Calculated properties

crystal  space group  system  method  remark  result
InGeS3  P-31m  interstitial H  DD-RSH-CAM  -  (-1/+1) charge transition level above the VBM 1.79 eV; (-1/+1) charge transition level below the CBM 0.42 eV
Ca2SiSe4  Pnma  interstitial Si  HSE06  -  (-2/-1) charge transition level above the VBM 3.45 eV; (-2/-1) charge transition level below the CBM 0.00 eV
TiBa3S5  I4/mcm  substitutional Cr impurity at the Ti site  HSE06  -  (-1/0) charge transition level above the VBM 1.03 eV; (-1/0) charge transition level below the CBM 1.18 eV; (-2/-1) charge transition level above the VBM 2.06 eV; (-2/-1) charge transition level below the CBM 0.15 eV
ordered Cd0.125Zn0.875Se  F-43m  substitutional In impurity at the Cd site  r²SCAN with HSE06 band edges  further charges may be stable  (0/+1) charge transition level above the VBM 2.19 eV; (0/+1) charge transition level below the CBM 0.02 eV
VZnAgO4  I-4  Zn on the Ag site  HSE06  further charges may be stable  (0/+1) charge transition level above the VBM 3.04 eV; (0/+1) charge transition level below the CBM 0.72 eV
Sc2S3 (scandium sesquisulfide)  C2/m  substitutional Hf impurity at the Sc site, site 4g at 0 0.33 0  HSE06  -  (0/+1) charge transition level above the VBM 1.90 eV; (0/+1) charge transition level below the CBM 0.01 eV
HfAs8O18  C2/c  Cl on O's site, site 8f at 0.2 0.44 0.56  HSE06  -  (-1/+1) charge transition level above the VBM 2.45 eV; (-1/+1) charge transition level below the CBM 2.69 eV
Li2TaNbO6  R3  Ti on Ta's site  r²SCAN with HSE06 band edges  -  (+2/+3) charge transition level above the VBM 1.02 eV; (+2/+3) charge transition level below the CBM 4.08 eV
zinc-blende gallium(III) arsenide  -  complex formed by a substitutional Si impurity at the Ga site and a substitutional Si impurity at the Ga site  r2SCAN  at or just beyond a band edge in HSE06  (+1/+2) charge transition level above the VBM 1.11 eV
Hg2Ge2AsP3  C2  substitutional O impurity at the As site  HSE06  -  (0/+1) charge transition level above the VBM 0.49 eV; (0/+1) charge transition level below the CBM 0.00 eV
Y2CaO4  Cmcm  H at an interstitial site  DD-RSH-CAM  -  (-1/+1) charge transition level above the VBM 4.97 eV; (-1/+1) charge transition level below the CBM 1.20 eV
CaB4S7  Pmn2_1  substitutional F impurity at the S site, site 4b at 0.12 0.33 0.47  HSE06  -  (0/+1) charge transition level above the VBM 2.85 eV; (0/+1) charge transition level below the CBM 0.92 eV; (-1/0) charge transition level above the VBM 2.97 eV; (-1/0) charge transition level below the CBM 0.81 eV
BaSn(PO4)2  C2/m  interstitial O  r²SCAN with HSE06 band edges  -  (0/+1) charge transition level above the VBM 2.16 eV; (0/+1) charge transition level below the CBM 3.78 eV; (-1/0) charge transition level above the VBM 3.15 eV; (-1/0) charge transition level below the CBM 2.79 eV; (-2/-1) charge transition level above the VBM 3.33 eV; (-2/-1) charge transition level below the CBM 2.61 eV
Na8CsB21O36  I-4  substitutional Mg impurity at the Na site, site 8g at 0.1 0.39 0.95  DD-RSH-CAM  further charges may be stable  (-1/+1) charge transition level above the VBM 8.43 eV; (-1/+1) charge transition level below the CBM 1.21 eV
BaSnF6 (barium hexafluorostannate)  R-3  substitutional Sb impurity at the Sn site  HSE06  -  (-1/+1) charge transition level above the VBM 5.67 eV; (-1/+1) charge transition level below the CBM 2.18 eV
PtS2 (platinum(IV) sulfide)  R-3m  Li at an interstitial site  r²SCAN+rVV10 with HSE06 band edges  -  (0/+1) charge transition level above the VBM 1.36 eV; (0/+1) charge transition level below the CBM 0.40 eV